Calculated properties

According to WC, ZrPdSi [P63mc] has a computed band gap of 0.00 eV.